DFT results

MgWO4 (magnesium tungsten oxide) (P-1)
functional: r²SCAN
volume of the conventional unit cell (12 atoms): 152.9 Å³

scheelite-type yttrium orthovanadate (I41/a)
functional: PET-MAD-S 1.6 (machine-learned potential)
conventional cell volume: 284.3 Å³
number of formula units Z: 4

Br6InSr2Tl (R3)
functional: MACE-MPA-0 (machine-learned potential)
cell volume (hexagonal axes, Z = 3): 1215 Å³
volume per atom: 40.49 Å³

blue gold (AuIn2)
functional: SCAN+rVV10
conventional cell volume (Z = 4): 268.9 Å³

FePd2Se2 (Ibam)
functional: PET-OMat-S (machine-learned potential)
unit cell volume: 323.0 Å³
number of formula units Z: 4

W2GeSi3 (P4/nmm)
functional: PET-OMAD-S (machine-learned potential)
conventional cell volume: 165.1 Å³
number of atoms in the cell: 12
volume per atom: 13.76 Å³

C2TaV (R-3m)
functional: PBE
volume of the conventional unit cell (hexagonal axes, Z = 3): 121.9 Å³
volume per atom: 10.16 Å³

AlAs2In2Sb (Imm2)
functional: CHGNet 0.3.0 (machine-learned potential)
volume of the unit cell (12 atoms): 354.4 Å³

BaMnSe2 (P21/c)
functional: r²SCAN+rVV10
unit cell volume: 494.7 Å³
number of atoms in the cell: 16
volume per atom: 30.92 Å³

HfZr3 (Imm2)
functional: PBE
unit cell volume: 185.3 Å³
number of atoms in the cell: 8

NiSb3Y3 (P-3m1)
functional: r²SCAN
volume of the conventional unit cell (14 atoms): 365.8 Å³

PH2Cl (P21/c)
functional: r²SCAN+D4
volume of the conventional unit cell: 271.7 Å³
number of formula units Z: 4